half-Heusler ScNiBi was studied in DFT-r2SCAN, where its average electronic dielectric constant equals 19.56.

Within DFT-r2SCAN, tetragonal SrSnO3 in I4/mcm is found to have an average electronic dielectric constant of 3.96.